Task: estimate the r²SCAN+U result for Sr₂ZrVO₆ (P2₁/c, monoclinic).
Answer: hole mass (at 2° from the normal to the ab plane) 3.5 m_e, hole mass (along b) 8.5 m_e and hole mass (at 2° from a) 11 m_e

Q: What does r²SCAN+rVV10 give for DyCdInCl₆ (P3̄1c, trigonal)?
A: The hole mass (in the ab plane) is 1.8 m_e and the hole mass (along c) is 0.82 m_e.

Q: What does r²SCAN+rVV10 give for K₂BePo₂ (Ibam, orthorhombic)?
A: The hole mass (along c) is 1.3 m_e, the hole mass (along b) is 3.0 m_e and the hole mass (along a) is 3.2 m_e.

Task: estimate the r²SCAN+U result for BaMn(PO₄)F₂ (P2₁/c, monoclinic).
Answer: hole mass (at 14° from the normal to the ab plane) 2.0 m_e